DFT results

LiV(HAsO$_4$)(AsO$_4$) (#7), element: O; harmonic phonons (r2SCAN+U, with PBEsol+U's Born charges); r2SCAN+U top-to-bottom frequency ratio of the first phonon gap (1 if gapless) 1.28; phonon zero-point energy E$_{ZP}$ from r2SCAN with a Hubbard U correction 93.4 meV/atom; r2SCAN+U vibrational entropy S$_{vib}$ at 298 K 213 J/(mol K); r2SCAN+U harmonic constant-volume heat capacity at 298 K 217 J/(mol K); O-projected mean phonon frequency from r2SCAN+U 461 1/cm; ⟨F⟩_O (r2SCAN+U) 287 N/m